At the r2SCAN+U level, Ba2Ni3O8 [#12] shows an rms vibrational amplitude of Ba in the a direction at 298 K of 0.084 Å, a b-axis RMS displacement of Ba at 298 K of 0.089 Å, a 298 K rms displacement ⟨u_c²⟩^(1/2) of barium atoms of 0.086 Å, an rms vibrational amplitude of Ni in the a direction at 298 K of 0.075 Å, a b-axis RMS displacement of Ni at 298 K of 0.063 Å and a 298 K rms displacement ⟨u_c²⟩^(1/2) of nickel atoms of 0.063 Å.

At the r2SCAN level, ZnS [#156] shows a 298 K rms displacement ⟨u_c²⟩^(1/2) of zinc atoms of 0.102 Å, a r.m.s. amplitude of thermal vibration of Zn transverse to the c-axis at T = 298 K of 0.102 Å, a 298 K rms displacement ⟨u_c²⟩^(1/2) of sulfur atoms of 0.089 Å and a r.m.s. amplitude of thermal vibration of S transverse to the c-axis at T = 298 K of 0.090 Å.

At the r2SCAN level, Sr2Cu(PO4)2 [#12] shows an rms vibrational amplitude of P in the a direction at 298 K of 0.073 Å, a b-axis RMS displacement of P at 298 K of 0.078 Å, a 298 K rms displacement ⟨u_c²⟩^(1/2) of phosphorus atoms of 0.082 Å, an rms vibrational amplitude of O in the a direction at 298 K of 0.092 Å, a b-axis RMS displacement of O at 298 K of 0.108 Å and a 298 K rms displacement ⟨u_c²⟩^(1/2) of oxygen atoms of 0.109 Å.

According to r2SCAN+rVV10, K2CdSb(SH)S3 [#2] has an rms vibrational amplitude of K in the a direction at 298 K of 0.187 Å, a b-axis RMS displacement of K at 298 K of 0.160 Å, a 298 K rms displacement ⟨u_c²⟩^(1/2) of potassium atoms of 0.162 Å, an rms vibrational amplitude of Cd in the a direction at 298 K of 0.144 Å, a b-axis RMS displacement of Cd at 298 K of 0.144 Å and a 298 K rms displacement ⟨u_c²⟩^(1/2) of cadmium atoms of 0.136 Å.

At the r2SCAN+U+rVV10 level, MoO2 [R3m] shows a 298 K rms displacement ⟨u_c²⟩^(1/2) of molybdenum atoms of 0.072 Å, a r.m.s. amplitude of thermal vibration of Mo transverse to the c-axis at T = 298 K of 0.045 Å, a 298 K rms displacement ⟨u_c²⟩^(1/2) of oxygen atoms of 0.076 Å and a r.m.s. amplitude of thermal vibration of O transverse to the c-axis at T = 298 K of 0.067 Å.

According to r2SCAN, LuGaO3 [#185] has a 298 K rms displacement ⟨u_c²⟩^(1/2) of lutetium atoms of 0.065 Å, a r.m.s. amplitude of thermal vibration of Lu transverse to the c-axis at T = 298 K of 0.057 Å, a 298 K rms displacement ⟨u_c²⟩^(1/2) of gallium atoms of 0.053 Å, a r.m.s. amplitude of thermal vibration of Ga transverse to the c-axis at T = 298 K of 0.064 Å, a 298 K rms displacement ⟨u_c²⟩^(1/2) of oxygen atoms of 0.066 Å and a r.m.s. amplitude of thermal vibration of O transverse to the c-axis at T = 298 K of 0.071 Å.

According to r2SCAN, Li8TaO6 [#2] has an rms vibrational amplitude of O in the a direction at 298 K of 0.080 Å, a b-axis RMS displacement of O at 298 K of 0.081 Å and a 298 K rms displacement ⟨u_c²⟩^(1/2) of oxygen atoms of 0.080 Å.

At the r2SCAN+U level, Ag6CoF12 [#2] shows an rms vibrational amplitude of F in the a direction at 298 K of 0.162 Å, a b-axis RMS displacement of F at 298 K of 0.162 Å and a 298 K rms displacement ⟨u_c²⟩^(1/2) of fluorine atoms of 0.165 Å.